Computed values

* Mn5As4 (I4/m): r²SCAN average QTAIM charge of Mn 0.77 e, average QTAIM charge of As -0.96 e
* MgSrK2Sb2 (Pmc2_1), 121Sb nuclear gamma resonance (NGR) spectrum: r²SCAN+rVV10 average isomer shift relative to InSb 1.34 mm/s
* InBiSe2 (R3m), hole carriers: HSE06 with spin–orbit coupling Seebeck coefficient S at room temperature and doping concentration 1e+18 cm⁻³ 290 uV/K, Seebeck coefficient S at room temperature and doping concentration 1e+19 cm⁻³ 130 uV/K, Seebeck coefficient S at room temperature and doping concentration 1e+20 cm⁻³ 104 uV/K, Seebeck coefficient S at room temperature and doping concentration 1e+21 cm⁻³ 42 uV/K
* Ru3CuAl4 (Pmmm): BLYP (remark: doubtful: it includes the strain energy of another functional's geometry) ΔE_f -0.61 eV/atom
* 2H-MoSe2, molybdenum self-interstitial (Mo_i), Δμ at the growth limit of lowest defect ΔH_f: r²SCAN+rVV10 with HSE06 band edges (remark: further charges may be stable; The perfect crystal gains by a distortion that a defect or a carrier set off in another calculation, so it is probably unstable at 0 K, and these numbers are for the undistorted form) formation energy at the VBM for charge state +4 1.31 eV, formation energy at the VBM for charge state +3 1.17 eV, formation energy at the VBM for charge state +2 1.29 eV, formation energy at the VBM for charge state +1 2.05 eV, formation energy at the VBM for charge state -4 9.84 eV
* Pb3MgSe4 (P-43m): DFT-LDA conduction-band effective mass 0.37 m_0
* InAlGa4As2Sb4 (C2): GGA-PBEsol V/N 27.5 Å3/atom
* Sc2Te3 (R-3): PET-OMAD-S (machine-learned potential) wavenumber of the lowest-lying optical phonon at the Brillouin zone centre (negative if imaginary) 72.33 cm-1, lattice thermal conductivity at room temperature, averaged over x, y and z 2.737 W/(m K), lattice thermal conductivity perpendicular to the c axis at room temperature 2.950 W/(m K), lattice thermal conductivity κ_L along c at room temperature 2.309 W/(m K), average κ_L at room temperature (isotopically pure) 2.769 W/(m K)
* YAl2Sn2 (Cmcm): r²SCAN (remark: elastically unstable) elastic tensor component C11 101 GPa, elastic tensor component C12 59.5 GPa, elastic tensor component C13 45.8 GPa, elastic tensor component C22 85.1 GPa, elastic tensor component C23 54.7 GPa, elastic tensor component C33 109 GPa
* AgTeO5N (Pbcn): r²SCAN ε_s 13.8
* CuAgSe (Pnma): r²SCAN Ag-site V_zz -8.34 ×10²¹ V/m², η_Q(Ag) 0.47, Cu-site V_zz 8.71 ×10²¹ V/m², η_Q(Cu) 0.08, magnitude of C_Q(Cu) 46.3 MHz, highest Cu NQR frequency 23.2 MHz
* V3Ni2Ca3O12 (I-42d): r²SCAN+U energy above the hull (EAH) 0.0 meV/atom, density 4.08 g/cc